DFT results

tetragonal BaAuAgGe$_2$ [No. 119] by PET-OMat-S (machine-learned potential) => lowest optical phonon at the zone centre (negative if imaginary) 32.32 cm⁻¹
trigonal In$_4$N$_3$P [No. 156] by PBEsol => lowest optical phonon at the zone centre (negative if imaginary) 42.21 cm⁻¹